Formula	Symmetry	Case	measured	Theory	Remark	Result
Cs1 Se5 Si1 Ta1	P1̄	-	-	r2SCAN+rVV10	-	volume 28 Å^3/atom
Cs2 Ge3 S8 Zn1	P2₁/c	on the r2SCAN+rVV10 structure	Cs2 Ge3 S8 Zn1 (phase not stated): band gap = 3.32 eV	CAM-B3LYP	it relaxed far from the starting structure	theoretical E_gap 6.0 eV
C5 Cr1 Si2 Ti2	P3m1	-	-	HSE06 hybrid DFT	-	theoretical E_gap 0.9 eV
Co1 Ge4	Ccce	-	-	r2SCAN meta-GGA	doubtful	volume 17 Å^3/atom